At the r2SCAN meta-GGA level, tetragonal GeO2 (germanium dioxide) (I-42d, no. 122) shows a unit-cell volume (Z = 4) of 192.1 Å³ and a volume per atom of 16.01 Å³. At the DFT-LDA level, cubic NbTa3Rb4O12 (Im-3m, no. 229) shows a unit-cell volume of 514.4 Å³, a number of formula units Z of 2 and a volume per atom of 12.86 Å³. At the r2SCAN meta-GGA level, orthorhombic TaLu2YO7 (Cmcm, no. 63) shows a unit-cell volume of 564.7 Å³ and a number of atoms in the cell of 44. At the MACE-MPA-0 (machine-learned potential) level, CaTiPb2O6 (P4mm) shows a unit-cell volume (Z = 1) of 151.0 Å³. According to GFN1-xTB (tight binding), wurtzite InAs (P63mc) has a unit-cell volume (4 atoms) of 112.5 Å³. At the HSE06 hybrid DFT level, cubic InCu4Lu (F-43m, no. 216) shows a unit-cell volume (24 atoms) of 371.4 Å³ and a volume per atom of 15.48 Å³. At the r2SCAN meta-GGA level, tetragonal ordered PdGe0.4Si0.6 (P4/mmm, no. 123) shows a unit-cell volume of 149.6 Å³, a number of atoms in the cell of 10 and a volume per atom of 14.96 Å³. According to BEEF-vdW, orthorhombic GeSi3C3Sn (Amm2, no. 38) has a unit-cell volume of 229.5 Å³ and a number of formula units Z of 2. According to r2SCAN+rVV10, Fr2Pb2S3 (I213) has a unit-cell volume of 1197 Å³ and a number of formula units Z of 4. According to r2SCAN meta-GGA, orthorhombic calcium titanate has a unit-cell volume (Z = 4) of 222.6 Å³. At the r2SCAN meta-GGA level, rhombohedral InY2N (R-3m, no. 166) shows a unit-cell volume (hexagonal axes) of 253.6 Å³, a number of formula units Z of 3 and a volume per atom of 21.13 Å³. At the HSE06 hybrid DFT level, BaLaI5 (C2/c) shows a unit-cell volume (Z = 4) of 1143 Å³.